DFT results

| Compound | Symmetry | Method | Result |
|---|---|---|---|
| Nb<sub>4</sub>C<sub>3</sub>N | Cmmm | DFT-LDA | volume of the unit cell (Z = 2) 172.3 Å³ |
| BaSrMgMoO<sub>6</sub> | F-43m | MACE-MPA-0 (machine-learned potential) | conventional cell volume (Z = 4) 532.3 Å³ |